DFT results

Q: What does MS2 give for Ca3LaRh4 (R-3m)?
A: The unit cell volume (hexagonal axes, Z = 3) is 483.6 Å³.

Task: estimate the HISS result for HfMn4Ti6Zr (I4/mmm).
Answer: unit cell volume 370.7 Å³ and number of formula units Z 2

Task: estimate the r²SCAN result for FeO3Ti (R-3c) (remark: not the ground state).
Answer: unit cell volume (hexagonal axes, 30 atoms) 315.6 Å³

Task: estimate the r²SCAN result for S2Se4Zr3 (C2/m).
Answer: unit cell volume (18 atoms) 469.8 Å³